Computed values

Formula & Symmetry & System & Method & Remark & Result \\
\hline
C₅H₃CdN₅O₂ & P2₁/c, No. 14 & - & HSE & - & computed E_g (direct) 3.52 eV; computed E_g (with SOC) 3.49 eV \\
C₃H₇Br₂NO₂Pb & P2₁/c, No. 14 & - & r²SCAN+rVV10 & - & electric field gradient V_zz at N 1.65 ×10²¹ V/m²; N quadrupolar asymmetry parameter η_Q 0.71; magnitude of e²qQ/h at the N site 0.817 MHz; highest ν_NQR(N) 0.757 MHz; electric field gradient V_zz at Pb 6.46 ×10²¹ V/m²; Pb quadrupolar asymmetry parameter η_Q 0.54 \\
Sr3Mn2O8 & R-3m & - & r²SCAN+U & - & elastic shear modulus 40.1 GPa; Young's modulus E 105 GPa; Poisson's ratio 0.31; D_calc 4.66 g/cm³; K 89.4 GPa; universal anisotropic index 0.30 \\
uranium osmium germanide (U₄Os₇Ge₆) & Im-3m, No. 229 & - & r²SCAN & - & E_form -0.43 eV atom⁻¹ \\
Ga₂TeSe₂ & I4₁md, No. 109 & antisite Se on the Ga sublattice (SeGa) & HSE & further charges may be stable & acceptor ionization energy (0/1−) 0.73 eV; acceptor level (0/1−) below E_c 1.79 eV; transition level (1−/3−) above E_v 1.84 eV; transition level (1−/3−) below E_c 0.69 eV \\
beryllium sulfide (BeS) & P6₃mc, No. 186 & - & r²SCAN & - & electronic dielectric constant 4.94; ε_ion 2.12; optical refractive index 2.22; birefringence magnitude 0.003; below-bandgap Fresnel reflectance 0.144; electronic polarizability 3.91 Å³ per formula unit \\
Ba₂PAt & R-3m, No. 166 & - & r²SCAN+rVV10 & - & average electron effective mass 0.47 m₀ \\
CuHg₂BS₄ & I-4, No. 82 & antisite Hg on the Cu sublattice (HgCu) & r²SCAN with HSE06 band edges & further charges may be stable & donor level (1+/0) above E_v 1.25 eV; donor ionization energy (1+/0) 0.01 eV \\
ordered Na₀.₅Li₁.₅Bi & P-3m1, No. 164 & - & HSE06 with spin-orbit coupling & - & spin–orbit lowering of the HSE06 gap E_g 0.00 eV; band gap calculated using HSE06 without spin–orbit coupling 0.00 eV \\
barium indium oxide (Ba₈In₈O₁₉) & Cm, No. 8 & - & r²SCAN & signs depend on the cell's orientation & linear electro-optic coefficient r53 -0.98 pm/V; linear electro-optic coefficient r42 0.91 pm/V; linear electro-optic coefficient r11 -0.51 pm/V; linear electro-optic coefficient r62 0.37 pm/V \\
intermetallic V₂WCr₂ & R-3m, No. 166 & - & r²SCAN & - & B_0 247 GPa \\
TiSnS2Se2 & Cm & As substituting for S (site 3 of 3), 1 in 12 & GGA-PBEsol & - & DOS within ~0.4 eV of E_F 0.319 states/eV per atom \\
AlInGaBSb₂As₂ & Pm, No. 6 & - & GGA-PBEsol & - & E_form 0.04 eV atom⁻¹ \\
intermetallic MnPtZn & Imm2, No. 44 & - & r²SCAN & - & E_form -0.55 eV atom⁻¹ \\
dysprosium nickel boride (DyNi₂B₂) & C2/c, No. 15 & (11-1) surface plane, top layer Dy, then Ni & r²SCAN & - & surface relaxation Δz of the outer Dy atoms (relative to the slab center, outward positive) -0.13 Å \\
iron sulfide (Fe₃S₄) & P-1, No. 2 & - & r²SCAN & - & mean Bader basin volume V_Bader of Fe 10.0 Å³; mean Bader basin volume V_Bader of S 24.1 Å³ \\
YScIn2N4 & P4mm & -1% biaxial strain in the (001) plane & HSE & - & lowest zone-center optical phonon frequency (negative if imaginary) 111.2 1/cm \\
Zr₄CN & Cmmm, No. 65 & under biaxial strain of +2% in the (010) plane & HSE & - & computed band gap 0.00 eV \\
Rb₄CuSi₂O₇ & P-1, No. 2 & - & r²SCAN+U & - & magnetization M 0.00 μB per atom \\
iron vanadium oxide (Fe₃V₅O₁₆) & P2, No. 3 & - & r²SCAN+U & - & Bader partial charge averaged over Fe sites 1.97 e; Bader partial charge averaged over V sites 2.32 e; Bader partial charge averaged over O sites -1.10 e \\
langasite-type Sr₃Al₃TaSi₂O₁₄ & - & - & r²SCAN & - & Kurtz–Perry effective second-harmonic generation coefficient d_KP 0.54 pm/V; maximum SHG coefficient d for parallel pump and harmonic polarizations 0.78 pm/V; Miller's delta 0.064 pm/V \\
PdZn on a 4H-SiC (0001) substrate & - & - & r²SCAN & - & interface energy E_int 1.78 J/m^2 \\
palladium gold selenide (Pd₈Au₂Se) & Imm2, No. 44 & - & r²SCAN & - & width of the hyperbolic region 0.00 eV; mean ε2 over 800–2500 nm (interband only, no Drude term) 54 \\
magnesium telluride (MgTe₂) & Pnnm, No. 58 & - & r²SCAN+rVV10 & - & average electron effective mass 0.44 m₀ \\